According to r2SCAN and r2SCAN+rVV10, BaS$_3$ (barium trisulfide) (No. 18) has a static dielectric constant ε$_0$ of 11.5.

According to r2SCAN+U, weberite-type Ag$_2$ZnFeF$_7$ has a 1D u$_{rms}$(Ag) at 0 K of 0.051 Å, a 1D u$_{rms}$(Zn) at 0 K of 0.044 Å, a 1D u$_{rms}$(Fe) at 0 K of 0.040 Å and a 1D u$_{rms}$(F) at 0 K of 0.070 Å.

According to r²SCAN, PdIrTeO$_6$ (No. 163) has a fractional change in magnetic moment per fractional change in volume of 1.92 and a bulk modulus (K) of 122 GPa.

According to HSE06 with spin–orbit coupling, holes in Ga2GeO5 (Pnnm) (remark: The holes are so heavy that they may hop rather than move in bands, which the calculation assumes) has a Seebeck coefficient at 900 K and a carrier concentration of 1e+18 cm⁻³ of 842 μV K⁻¹, a Seebeck coefficient at 900 K and a carrier concentration of 1e+19 cm⁻³ of 644 μV K⁻¹, a Seebeck coefficient at 900 K and a carrier concentration of 1e+20 cm⁻³ of 446 μV K⁻¹ and a Seebeck coefficient at 900 K and a carrier concentration of 1e+21 cm⁻³ of 248 μV K⁻¹.

According to r2SCAN+rVV10, C7H4Ag2O6S (P-1) has an elastic constant C$_{11}$ of 74.5 GPa, an elastic constant C$_{12}$ of 23.3 GPa, an elastic constant C$_{13}$ of 27.8 GPa, an elastic constant C$_{22}$ of 34.3 GPa, an elastic constant C$_{23}$ of 35.5 GPa and an elastic constant C$_{33}$ of 109 GPa.

According to r²SCAN, Hf$_2$ZrZn$_9$ (No. 166) has an incompressibility of 119 GPa.

At the r²SCAN level, a (100) slab of Ag$_3$Sn (No. 225) (outermost layer half a plane of Ag, subsurface AgSn) shows a γ$_{surf}$ of 0.71 J/m².

At the r2SCAN+rVV10 level, a B$_6$As(10-11)/CdZnTe$_2$(100) [zincblende (110)] stack, fit 2 shows a W$_{sep}$ of 1.27 J/m², a d$_{min}$ (film–substrate) of 2.03 Å and an interfacial dipole energy of 1.18 eV.

According to r2SCAN+U, PbInPuBr6 (P-31c) has an energy above the convex hull of 12 meV atom⁻¹ and a D$_{calc}$ of 4.92 g/cm3.

According to HSE06 with spin–orbit coupling, p-type transport in BaCdGe (No. 194) has a maximum power factor divided by relaxation time at 300 K of 2.6 ×10¹⁰ W/(m K² s), a maximum power factor divided by relaxation time at 600 K of 7.4 ×10¹⁰ W/(m K² s) and a maximum power factor divided by relaxation time at 900 K of 16 ×10¹⁰ W/(m K² s).

According to GGA-PBEsol, Cd$_4$Zn$_3$S$_6$Se (No. 160) has a softest optical mode frequency at q = 0 (negative if unstable) of 24.50 cm⁻¹.

At the r2SCAN with HSE06 band edges level, P vacancy in skutterudite IrP3 (Im-3) shows an acceptor ionization energy (0/−1) of 0.02 eV, a (0/−1) charge transition level below the CBM of 0.70 eV, a (−1/−2) charge transition level above the VBM of 0.52 eV and a (−1/−2) charge transition level below the CBM of 0.20 eV.

At the r²SCAN level, LiSbS2 (R-3) shows an elastic constant C$_{11}$ of 51.4 GPa, an elastic constant C$_{12}$ of 10.7 GPa, an elastic constant C$_{13}$ of 11.7 GPa, an elastic constant C$_{33}$ of 34.7 GPa, an elastic constant C$_{44}$ of 13.3 GPa and an elastic constant C$_{14}$ of -1.3 GPa.

At the r²SCAN level, Sr5Ni2Bi (I4/mcm) shows an incompressibility of 28 GPa.

At the r²SCAN level, CaPdIn (No. 189) shows an elastic constant C$_{11}$ of 95.6 GPa, an elastic constant C$_{12}$ of 55.9 GPa, an elastic constant C$_{13}$ of 60.7 GPa, an elastic constant C$_{33}$ of 76.1 GPa and an elastic constant C$_{44}$ of 36.5 GPa.

At the SevenNet-0 (machine-learned potential) level, zinc-blende BP (F-43m) (+1.5% shear strain between [110] and [001]) shows a softest optical mode frequency at q = 0 (negative if unstable) of 571.5 cm⁻¹.